Computed values

| Compound | Symmetry | Case | Functional | Average Sc 2p3/2 binding energy (core-hole method) [eV] | Largest Sc 2p3/2 core-level shift between any two sites [eV] |
|---|---|---|---|---|---|
| Sc3C2 | R-3m | element: Sc | r2SCAN, with a core hole | 398.10 | 0.07 |